{"formula": "ZrNbN2", "sg": "P4/mmm", "xc": "hybrid DFT (HSE06)", "remark": "doubtful: the cell and its end members may not have kept one structure", "energy of mixing ΔE_mix (reference states: ZrN and NbN, both in space group Fm-3m) [meV atom⁻¹]": 23.61}